DFT results

| formula | symmetry | system | functional | remark | result |
|---|---|---|---|---|---|
| manganese nickel phosphide (MnNiP) | Pnma, no. 62 | - | DFT-r2SCAN | - | heat of formation -0.6 eV per atom |
| intermetallic Ba4SrAg5 | P4/mmm, no. 123 | - | DFT-r2SCAN | - | average volume per atom 33 Å3/atom |
| A15 PdTi3 | - | - | EAM (force field) | - | average volume per atom 18 Å3/atom |
| rubidium magnesium protactinium selenide (Rb2MgPaSe4) | P2/m, no. 10 | - | r2SCAN+rVV10 | - | net magnetization 0.0 Bohr magnetons per atom |
| BeZnSi2P4 | I-4 | C on P's site | DD-RSH-CAM | - | (-/0) acceptor level above the valence band 0.07 eV; (-/0) acceptor level below the conduction band 1.94 eV |
| ruthenium cobalt silicide (RuCoSi4) | R-3m, no. 166 | - | DFT-PBEsol | - | DOS near EF (about ±0.4 eV) 0.405 states/eV per atom |
| intermetallic TaV2Mn3 | P4/mmm, no. 123 | - | DFT-r2SCAN | - | Ta-site Vzz -1.39 ×10²¹ V/m²; ηQ(Ta) 0.00; abs(CQ) for Ta 107 MHz; maximum tantalum nuclear quadrupole resonance (NQR) frequency 22.9 MHz; V-site Vzz 0.60 ×10²¹ V/m²; ηQ(V) 0.00 |
| Al3As3Ga4Sb4 | R3m, no. 160 | - | DFT-r2SCAN | doubtful: the gap is so narrow that the bands may be crossed or inverted | calculated smallest valence-to-conduction band gap at the same k-point 0.020 eV |
| Cl2Cs2I4Np | C2/m, no. 12 | - | r2SCAN+U | - | Cs-site Vzz -1.55 ×10²¹ V/m²; ηQ(Cs) 0.86; abs(CQ) for Cs 0.128 MHz; maximum cesium nuclear quadrupole resonance (NQR) frequency 0.025 MHz; I-site Vzz 18.0 ×10²¹ V/m²; ηQ(I) 0.38 |
| rubidium bismuth plutonium selenide (Rb3BiPu3Se8) | C2/m, no. 12 | - | r2SCAN+rVV10 | - | Rb 4p orbital occupancy per atom 6.0; centre of gravity of the occupied Rb 4p states with respect to the Fermi energy -11.41 eV; Bi 6s orbital occupancy per atom 2.0; centre of gravity of the occupied Bi 6s states with respect to the Fermi energy -10.49 eV; Bi 6p orbital occupancy per atom 2.2; Pu 6d orbital occupancy per atom 2.1 |
| Na3In3OsO8 | R-3m | - | DFT-r2SCAN | - | hull distance 63 meV atom⁻¹; cohesive energy 4.42 eV per atom; density 6.21 g/cm3; formation energy per atom including spin-orbit coupling -1.676 eV per atom |
| magnesium scandium tantalum oxide (Mg2ScTaO6) | R3, no. 146 | (0001)-plane biaxial strain: -0.75% | DFT-HSE06 | - | calculated smallest valence-to-conduction band gap at the same k-point 6.264 eV |